DFT results

Crystal & Symmetry & Theory & Result \\
\hline
NiRh3 & Pm-3m & DFT (r2SCAN) & unit cell volume 52.56 Å³; number of atoms in the cell 4; volume per atom 13.14 Å³ \\
bcc Ag & - & GFN1-xTB (tight binding) & volume of the unit cell 38.07 Å³; number of atoms in the cell 2 \\